Calculated properties

Q: What does PBEsol give for intermetallic BaHg₂Sn₂ (I4/mmm, No. 139) (wavelength: 800, thickness: 10)?
A: The minimum plasma energy over polarizations is 3.76 eV, the median-to-maximum ratio of the plasma frequencies along the three principal axes is 1, the 800 nm reflectivity is 57 %, the plasmonic figure of merit −ε′/ε″ at 800 nm is 0.00, the L* colour parameter is 82 and the color coordinate a* is -1.

Task: estimate the r2SCAN+rVV10 result for AcSbTe (P4/nmm, No. 129) (wavelength: 633, thickness: 10).
Answer: minimum plasma energy over polarizations 0.91 eV, 633 nm reflectivity 36 %, plasmonic figure of merit −ε′/ε″ at 633 nm 0.00, L* colour parameter 54, color coordinate a* 19 and b* value -7

Q: What does r2SCAN give for CaPtCd (P-62m) (wavelength: 633, thickness: 10)?
A: The minimum plasma energy over polarizations is 3.99 eV, the median-to-maximum ratio of the plasma frequencies along the three principal axes is 1, the 633 nm reflectivity is 64 %, the plasmonic figure of merit −ε′/ε″ at 633 nm is 0.60, the L* colour parameter is 83 and the color coordinate a* is -1.

Task: estimate the r2SCAN result for lutetium sulfide (Lu₄S₅) (I4/m, No. 87).
Answer: minimum plasma energy over polarizations 3.87 eV, total solar absorptance of a smooth, flat surface 52 % and luminous transmittance in daylight (200 nm film) 12 %

Q: What does PBEsol give for intermetallic SrCu₂Ga (R3̄m, No. 166) (wavelength: 555, thickness: 10)?
A: The minimum plasma energy over polarizations is 2.99 eV, the median-to-maximum ratio of the plasma frequencies along the three principal axes is 1, the optical transmission window width above the lowest-energy plasmon is 0.00 eV, the 555 nm reflectivity is 59 %, the plasmonic figure of merit −ε′/ε″ at 555 nm is 0.86 and the L* colour parameter is 81.

Task: estimate the PBEsol result for intermetallic Mg₂ZnGa₂ (Fdd2, No. 43) (wavelength: 250, thickness: 10).
Answer: minimum plasma energy over polarizations 5.78 eV, median-to-maximum ratio of the plasma frequencies along the three principal axes 0.87, 250 nm reflectivity 82 %, plasmonic figure of merit −ε′/ε″ at 250 nm 3.27, L* colour parameter 93 and color coordinate a* 0.00

Task: estimate the r2SCAN result for ZrHSe (R-3m) (wavelength: 1064, thickness: 10).
Answer: minimum plasma energy over polarizations 0.56 eV, median-to-maximum ratio of the plasma frequencies along the three principal axes 1, 1064 nm reflectivity 41 %, plasmonic figure of merit −ε′/ε″ at 1064 nm 0.00, L* colour parameter 66 and color coordinate a* 0.00

Task: estimate the PBEsol result for intermetallic K₂MgPd₂ (P4/nmm, No. 129) (wavelength: 633, thickness: 10).
Answer: minimum plasma energy over polarizations 2.67 eV, median-to-maximum ratio of the plasma frequencies along the three principal axes 1, 633 nm reflectivity 51 %, plasmonic figure of merit −ε′/ε″ at 633 nm 0.59, L* colour parameter 73 and color coordinate a* 6

Task: estimate the PBE result for intermetallic LiGaAl (Cmcm, No. 63) (wavelength: 286, thickness: 10).
Answer: minimum plasma energy over polarizations 7.08 eV, 286 nm reflectivity 83 %, plasmonic figure of merit −ε′/ε″ at 286 nm 2.96, L* colour parameter 89, color coordinate a* -2 and b* value -5

Task: estimate the r2SCAN+rVV10 result for sodium thallium selenide (Na₇TlSe₂) (I4/mmm, No. 139).
Answer: minimum plasma energy over polarizations 0.28 eV, total solar absorptance of a smooth, flat surface 61 %, plasmonic figure of merit −ε′/ε″ at 633 nm 0.00 and 633 nm reflectivity 23 %

Task: estimate the r2SCAN result for beta1-Cu3Al (Fm-3m).
Answer: minimum plasma energy over polarizations 9.29 eV, total solar absorptance of a smooth, flat surface 18 %, plasmonic figure of merit −ε′/ε″ at 633 nm 10.20, 633 nm reflectivity 95 %, luminous transmittance in daylight (10 nm film) 76 % and polarization-dependent reflectance difference (633 nm) 0 points

Q: What does r2SCAN give for strontium platinum boride (SrPt₂B) (P6₂22, No. 180)?
A: The minimum plasma energy over polarizations is 2.21 eV.

Q: What does r2SCAN give for intermetallic Li₃Zn (R3̄m, No. 166)?
A: The minimum plasma energy over polarizations is 4.09 eV, the total solar absorptance of a smooth, flat surface is 20 %, the plasmonic figure of merit −ε′/ε″ at 300 nm is 1.00, the 300 nm reflectivity is 58 % and the luminous transmittance in daylight (10 nm film) is 56 %.

Task: estimate the PBE result for intermetallic CaSn₂Bi (P4/mmm, No. 123) (wavelength: 633, thickness: 10).
Answer: minimum plasma energy over polarizations 6.31 eV, 633 nm reflectivity 80 %, plasmonic figure of merit −ε′/ε″ at 633 nm 1.42, L* colour parameter 91, color coordinate a* -1 and b* value 7

Task: estimate the r2SCAN result for intermetallic CaYPd₄Au₂ (I4/mmm, No. 139) (wavelength: 633, thickness: 10).
Answer: minimum plasma energy over polarizations 4.33 eV, 633 nm reflectivity 57 %, plasmonic figure of merit −ε′/ε″ at 633 nm 0.00, L* colour parameter 78, color coordinate a* 3 and b* value 2

Q: What does PBEsol give for intermetallic MgPd₂Pb (Fm3̄m, No. 225) (wavelength: 633, thickness: 10)?
A: The minimum plasma energy over polarizations is 6.30 eV, the median-to-maximum ratio of the plasma frequencies along the three principal axes is 1, the 633 nm reflectivity is 33 %, the plasmonic figure of merit −ε′/ε″ at 633 nm is 0.00, the L* colour parameter is 67 and the color coordinate a* is -2.

Q: What does PBE give for intermetallic CaPd₂In (Fm3̄m, No. 225) (wavelength: 633, thickness: 10)?
A: The minimum plasma energy over polarizations is 6.65 eV, the 633 nm reflectivity is 64 %, the plasmonic figure of merit −ε′/ε″ at 633 nm is 1.01, the L* colour parameter is 77, the color coordinate a* is 8 and the b* value is 9.

Task: estimate the r2SCAN result for intermetallic Ta₂Nb (I4/mmm, No. 139) (wavelength: 885, thickness: 10).
Answer: minimum plasma energy over polarizations 7.72 eV, first plasmon energy 13.82 eV, optical transmission window width above the lowest-energy plasmon 0.00 eV, 885 nm reflectivity 85 %, plasmonic figure of merit −ε′/ε″ at 885 nm 2.16 and L* colour parameter 71